With r²SCAN+U, we obtain for Sr3CuFe2O8 [Pmm2] an elastic constant (C44) of 41.4 GPa, an elastic constant (C55) of 90.9 GPa and an elastic constant (C66) of 101 GPa.
With r2SCAN, we obtain for Cs2PbF6 [P-3m1, No. 164] an elastic constant (C11) of 42.4 GPa, an elastic constant (C12) of 18.6 GPa, an elastic constant (C13) of 16.7 GPa, an elastic constant (C33) of 32.0 GPa, an elastic constant (C44) of 13.6 GPa and an elastic constant (C14) of -2.3 GPa.
Calculations on C2H7BaO8P [P2_1/c, No. 14] with r²SCAN+rVV10 yield an elastic constant (C11) of 31.5 GPa, an elastic constant (C12) of 27.3 GPa, an elastic constant (C13) of 23.9 GPa, an elastic constant (C22) of 57.5 GPa, an elastic constant (C23) of 35.0 GPa and an elastic constant (C33) of 85.3 GPa.
With r2SCAN, we obtain for La6CO5 [C2/m] an elastic constant (C11) of 208 GPa, an elastic constant (C12) of 78.4 GPa, an elastic constant (C13) of 89.2 GPa, an elastic constant (C22) of 210 GPa, an elastic constant (C23) of 89.2 GPa and an elastic constant (C33) of 199 GPa.
Calculations on SrB2Se4 [R-3, No. 148] with r²SCAN+rVV10 yield an elastic constant (C15) of 1.7 GPa.
Calculations on SrCaNi4Ge2 [P-6m2, No. 187] with r2SCAN yield an elastic constant (C11) of 204 GPa, an elastic constant (C12) of 80.5 GPa, an elastic constant (C13) of 24.7 GPa, an elastic constant (C33) of 116 GPa and an elastic constant (C44) of 17.4 GPa.
With r2SCAN, we obtain for PtPb [P63/mmc] an elastic constant (C11) of 137 GPa, an elastic constant (C12) of 93.4 GPa, an elastic constant (C13) of 72.4 GPa, an elastic constant (C33) of 228 GPa and an elastic constant (C44) of 36.3 GPa.
Calculations on SrZnNi(PO4)2 [P-1, No. 2] with r²SCAN+U yield an elastic constant (C44) of 54.6 GPa, an elastic constant (C55) of 48.2 GPa, an elastic constant (C66) of 52.3 GPa, an elastic constant (C14) of 11.7 GPa, an elastic constant (C15) of 17.2 GPa and an elastic constant (C16) of 9.8 GPa.
With r2SCAN, we obtain for aluminate sodalite Cd4Al6O12S an elastic constant (C11) of 144 GPa, an elastic constant (C12) of 90.4 GPa and an elastic constant (C44) of 40.9 GPa.
With r2SCAN, we obtain for K2Li3GaO4 [P2_1/c, No. 14] an elastic constant (C46) of 4.1 GPa.
Calculations on YMn2B6 [Immm] with r2SCAN yield an elastic constant (C11) of 471 GPa, an elastic constant (C12) of 97.6 GPa, an elastic constant (C13) of 62.4 GPa, an elastic constant (C22) of 333 GPa, an elastic constant (C23) of 133 GPa and an elastic constant (C33) of 486 GPa.
With r2SCAN, we obtain for Pd3Au2Sb [Cmmm, No. 65] an elastic constant (C44) of 51.2 GPa, an elastic constant (C55) of 44.8 GPa and an elastic constant (C66) of 15.9 GPa.